1. Y3InO6 in R-3, interstitial Sc: the study of a defect in DD-RSH-CAM (with r²SCAN's lattice and size correction) defect's donor level by DD-RSH-CAM, below the conduction-band bottom 1.45 eV, defect's acceptor level by DD-RSH-CAM, above the valence-band top 5.39 eV, defect's deepest level by DD-RSH-CAM, from the nearer band edge 1.95 eV